DFT results

We ran r2SCAN on orthorhombic ruthenium diboride (T/K = 600) and found that its phonon frequency at which cumulative κ_lat reaches 50% of the total is 137 1/cm and its phonon frequency at which cumulative κ_lat reaches 90% of the total is 235 1/cm.